{"formula": "InGaS2", "sg": "No. 140", "xc": "r²SCAN+rVV10", "unit cell volume [Å³]": 363.7, "number of formula units Z": 4}
{"formula": "ZnGa2Te4", "sg": "No. 111", "xc": "MACE-MPA-0 (machine-learned potential)", "unit cell volume [Å³]": 221.6, "number of formula units Z": 1}
{"formula": "B2 SbIn", "xc": "LAK", "unit cell volume (2 atoms) [Å³]": 58.49, "volume per atom [Å³]": 29.24}
{"formula": "Ag2AlGaSe4", "sg": "No. 82", "xc": "GGA-PBE", "volume of the conventional unit cell [Å³]": 407.9, "number of atoms in the cell": 16}